DFT-r2SCAN run on Hf (hafnium metal) (P6/mmm, No. 191), at 300 K finished: median v_g of heat-carrying phonons along the κ_max direction = 1.9 km s⁻¹, τ_median of heat carriers along the axis of largest κ = 18 ps